Calculated properties

Formula	Space group	Method	Volume of the unit cell (Z = 1) [Å³]
C6H10Cl4N4Sn	P-1	HSE06+D3	351.8